Computed values

Within PBE+U, Co2Gd2NiSi5 (C2/c) is found to have a cell volume (Z = 4) of 608.4 Å³.

Within SevenNet-l3i5 (machine-learned potential), Al2Si2Sr (P-3m1) is found to have a volume of the conventional unit cell of 114.2 Å³, a number of formula units Z of 1 and a volume per atom of 22.84 Å³.

Within rev-vdW-DF2, ThSe2Cl2 (C2/m) is found to have a unit cell volume of 581.7 Å³ and a number of atoms in the cell of 20.

Within r²SCAN, Ag2O6TaV (Pmc21) is found to have a unit-cell volume of 237.6 Å³, a number of atoms in the cell of 20 and a volume per atom of 11.88 Å³.

Within r²SCAN, O4RuTa (Cmmm) is found to have a cell volume V (Z = 2) of 135.6 Å³.

kesterite Cu2Se4SnZn was studied in r²SCAN, where its unit-cell volume equals 369.7 Å³ and its number of formula units Z equals 2.

Within MACE-MPA-0 (machine-learned potential), Au2Ge2ScY (P3m1) is found to have a volume of the conventional unit cell of 120.5 Å³ and a number of atoms in the cell of 6.

Within HSE, Ag2SeTe2Ti (Cmc21) is found to have a volume of the unit cell of 713.2 Å³ and a number of formula units Z of 4.

Within r2SCAN+rVV10, Ta3Bi5 (P4/mmm) is found to have a conventional cell volume (72 atoms) of 2017 Å³.

CdNa4O3 (Imm2) was studied in r2SCAN+rVV10, where its unit-cell volume (16 atoms) equals 237.0 Å³.

BaNi2P2 (I4/mmm) was studied in r2SCAN+rVV10, where its volume of the conventional unit cell (10 atoms) equals 181.0 Å³.

Bi4NiPt3Ti3 (Cm) was studied in GGA-PBEsol, where its conventional cell volume (Z = 2) equals 476.4 Å³ and its volume per atom equals 21.66 Å³.

Within r²SCAN, CrFeMgO4 (Cmc21) is found to have a cell volume (Z = 8) of 578.5 Å³ and a volume per atom of 10.33 Å³.

AgCr5S8 (P21/m) was studied in r²SCAN, where its volume of the conventional unit cell (Z = 2) equals 511.0 Å³.

NaSb (Fm-3m) was studied in PBE+D3(BJ), where its unit cell volume equals 232.4 Å³ and its number of formula units Z equals 4.

TmBO3 (R-3c) was studied in GGA-PBE, where its unit-cell volume (hexagonal axes) equals 348.9 Å³, its number of formula units Z equals 6 and its volume per atom equals 11.63 Å³.